* Zr6FeBr12 (space group R-3, #148), (3-2-12) facet: r2SCAN+rVV10 surface formation energy 0.2 J/m2
* OF (oxygen monofluoride) (space group C2/c, #15), (110) facet: r2SCAN+rVV10 surface formation energy 0.1 J/m2
* Sr2MgBi2 (space group Cmc21), (110) surface, 9.4 Å film: DFT (PBEsol) surface formation energy 0.8 J/m2
* Al4Si13C15PN3 (space group P3, #143), (10-10) facet: DFT (r2SCAN) surface formation energy 2.9 J/m2
* CuLaTe2 (space group Pnma, #62), (100) facet: r2SCAN+rVV10 surface formation energy 0.5 J/m2
* MnFeB2 (space group Amm2), (113) surface: DFT (r2SCAN) surface formation energy 2.7 J/m2
* BiCuBaTe3 (space group P21/m, #11), (010) facet, d_slab = 13.2 Å: DFT (r2SCAN) surface formation energy 0.4 J/m2
* RhIr3Si2 (space group P-4m2), (210) surface: DFT (r2SCAN) surface formation energy 2.3 J/m2